DFT results

compound	symmetry	functional	result
MnRh4Ti5	#123	HSE03	volume of the unit cell 142.9 Å³; number of atoms in the cell 10; volume per atom 14.29 Å³
Cu4S4Ti	#121	HISS	conventional cell volume (18 atoms) 317.2 Å³
Ag2InMg	#225	TM	unit cell volume (16 atoms) 292.1 Å³
I4OU	#87	r2SCAN+D4	cell volume V (Z = 2) 453.2 Å³